Simulation summary

Crystal, Space group, System, Theory, Result
DyOsB4, #55, Mössbauer hyperfine parameters of 189Os, DFT (r2SCAN), Os IS (vs. 189Ir source) 0.13 mm/s
ordered Cs1.5Rb0.5OsO4, #164, Mössbauer hyperfine parameters of 189Os, DFT (r2SCAN), Os IS (vs. 189Ir source) -1.53 mm/s
C8H12Cl3N5Os, #15, Mössbauer hyperfine parameters of 189Os, r2SCAN+rVV10, Os IS (vs. 189Ir source) -0.78 mm/s
MgNbOsAl, #216, Mössbauer hyperfine parameters of 189Os, DFT (r2SCAN), Os IS (vs. 189Ir source) -0.63 mm/s; Os Mössbauer quadrupole coupling constant e²qQ 0.00 mm/s
Eu2OsH6, #225, Mössbauer hyperfine parameters of 189Os, DFT (r2SCAN), Os IS (vs. 189Ir source) 0.21 mm/s; Os Mössbauer quadrupole coupling constant e²qQ 0.00 mm/s